DFT results

Crystal & Space group & Method & Fröhlich α (electrons) & Polaron binding energy for electrons [meV] & Polaron mass for electrons [mₑ] & Frohlich coupling strength for holes & Binding energy of the hole polaron [meV] & Mean LO phonon frequency ω_LO [meV] \\
\hline
AgInGeSe₄ & I4̄ & r²SCAN+rVV10 and r²SCAN & 0.328 & 7.5 & 0.15 & 0.841 & 19 & 23 \\